PbZn4Te3Se2 in C2/m / PET-MAD-S 1.6 (machine-learned potential) / minimum optical phonon frequency ω<sub>min</sub> at the Γ point (imaginary modes negative): -80.36 cm^-1
Nb2AlC MAX phase in P63/mmc / PET-OMat-S (machine-learned potential) / minimum optical phonon frequency ω<sub>min</sub> at the Γ point (imaginary modes negative): 77.11 cm^-1
Ti6SiGe5 in C2 / SevenNet-l3i5 (machine-learned potential) / minimum optical phonon frequency ω<sub>min</sub> at the Γ point (imaginary modes negative): 94.45 cm^-1
orthorhombic Zn<sub>2</sub>In in Cmcm / LDA / minimum optical phonon frequency ω<sub>min</sub> at the Γ point (imaginary modes negative): 43.48 cm^-1